{"formula": "cubic InAl₃As₄", "sg": "P-43m", "case": "silicon on the aluminum site (Si_Al)", "xc": "r²SCAN with HSE06 band edges", "remark": "further charges may be stable", "emission width at 300 K (hole capture at charge -1) [eV]": 0.59}
{"formula": "monoclinic Y₂SiO₅ (yttrium oxyorthosilicate)", "sg": "P2₁/c", "case": "chlorine on the oxygen site (Cl_O), 4e position (0.11, 0.12, 0.94), grown under conditions most conducive to this defect", "xc": "r²SCAN with HSE06 band edges", "remark": "further charges may be stable", "formation energy with Fermi level in mid gap [eV]": 1.33}
{"formula": "Rh2NbAl", "sg": "P4/mmm", "xc": "r2SCAN", "shear modulus [GPa]": 114, "Young's modulus [GPa]": 293}
{"formula": "tetragonal La₂Cu₂Ag", "sg": "P4/mbm", "xc": "r2SCAN", "elastic constant (C11) [GPa]": 65.9, "elastic constant (C12) [GPa]": 56.4, "elastic constant (C13) [GPa]": 53.3, "elastic constant (C33) [GPa]": 85.2, "elastic constant (C44) [GPa]": 20.7, "elastic constant (C66) [GPa]": 20.5}